Simulation summary

KNb4O6 (P4/mmm) was studied in r2SCAN, where its energy above hull (E_hull) equals 0.0 meV/atom, its cohesive energy equals 6.45 eV/atom, its DOS at the Fermi level equals 0.26 per eV per atom, its unenhanced Sommerfeld coefficient γ equals 6.8 mJ/(mol K²) and its density ρ equals 5.93 g/cm³.

Within r2SCAN, CoPdSb (P4/nmm) is found to have an energy above hull (E_hull) of 183 meV/atom, a cohesive energy of 3.89 eV/atom, a DOS at the Fermi level of 0.23 per eV per atom, an unenhanced Sommerfeld coefficient γ of 1.62 mJ/(mol K²), a density ρ of 9.95 g/cm³ and a formation energy E_f calculated with spin–orbit coupling (SOC) of -0.098 eV/atom.